When the (01-1) triclinic SrZnNiP₂O₈ surface (space group P-1) (outermost layer 2 O, subsurface O) is calculated with r2SCAN+U, the calculated E_gap at the surface is 3.61 eV. We ran DFT-r2SCAN on the (001) triclinic Ga₄Sr₃O₉ surface (space group P-1) (outermost layer GaO, subsurface O) and found that its calculated E_gap at the surface is 2.96 eV. When the (001) tetragonal ErLiO₂ surface (outermost layer O, subsurface LiEr) is calculated with DFT-r2SCAN (remark: 4f levels left out), the calculated E_gap at the surface is 3.29 eV.